Calculated properties

1. trigonal Mg3Sb2 (0001)/monoclinic Y2S3 (10-1): r²SCAN+rVV10 with HSE06 band edges VBO (Mg3Sb2 relative to Y2S3) 1.83 eV, CBO (Mg3Sb2 relative to Y2S3) 0.00 eV
2. CdEuGeS4 (#40): DFT-LDA spin moment at the Eu site 6.69 μ_B
3. MnMgBiO6 (#2): r²SCAN shifted to the HSE06 gap n(0) 2.91, electronic part of the relative permittivity (ε_el) 8.49, real part of the complex refractive index at 589 nm 2.24, Δn(λ → ∞) 0.986, double refraction for 589 nm light 0.459, lowest photon energy with direct absorption coefficient α_dir ≥ 1 μm⁻¹ 1.35 eV
4. CuSeO4 (#2): DFT (r2SCAN) calculated direct band gap 1.80 eV
5. Sr3Cu2Fe2O5S2 (I4/mmm), +1% biaxial strain in the (001) plane: DFT (r2SCAN) lattice constant a 3.952 Å, unit-cell edge length c 26.21 Å, theoretical density 5.238 g/cm³, average nearest-neighbor distance 2.224 Å, smallest first-neighbour distance of copper 2.406 Å, maximum first-shell bond length around copper 2.406 Å
6. Sn6CaSr2 (#12): DFT (r2SCAN) volume-normalized absorption cross section of a small nanosphere in water (400–700 nm) 13 μm²/μm³, volume-normalized absorption cross section of a small nanosphere in water (700–1350 nm) 3.8 μm²/μm³
7. BaYBS4 (P21/m): r²SCAN shifted to the HSE06 gap n(0) 2.33, electronic part of the relative permittivity (ε_el) 5.44, real part of the complex refractive index at 589 nm 2.43, Δn(λ → ∞) 0.058, double refraction for 589 nm light 0.068, V-number 18
8. montroydite (HgO), strained +3.38% in shear between [100] and [001]: vdW-DF-cx (remark: doubtful: it relaxed to a cell whose proportions differ from the given one's by over 8%) softest optical mode frequency at q = 0 (negative if unstable) 46.93 1/cm
9. a-HfO2 with a TiSi3 overlayer: r²SCAN with HSE06 band edges (remark: a learned potential made the glass; doubtful) p-type Schottky barrier 4.05 eV
10. Y2ErCs3Te6 (#12): r²SCAN+rVV10 (remark: 4f levels left out) hull distance 1 meV atom⁻¹, theoretical density 5.41 g/cm³, formation energy per atom including spin-orbit coupling -1.649 eV/atom
11. RbSnI2Br (P21/m): r²SCAN+rVV10 n(Rb 4p) per atom summed over filled states 6.0, band center ε_4p − E_VBM of occupied Rb states -10.36 eV, n(Sn 5s) per atom summed over filled states 1.9, band center ε_5s − E_VBM of occupied Sn states -5.25 eV, n(Sn 5p) per atom summed over filled states 1.7, n(I 5p) per atom summed over filled states 5.4
12. Hg4OF6 (#186): DFT (r2SCAN) first-order pressure coefficient of the electronic gap 0.5 meV/GPa, calculated band gap volume deformation potential -0.05 eV, calculated volume deformation potential of the minimum direct band gap -0.05 eV, bulk modulus under hydrostatic loading 97.2 GPa